Simulation summary

PBEsol on HSE06 bands + SOC gives p-type carriers in chalcopyrite magnesium germanium phosphide a drift mobility at 300 K (a) of 260 cm²/(V s) and a drift mobility at 300 K (c) of 450 cm²/(V s).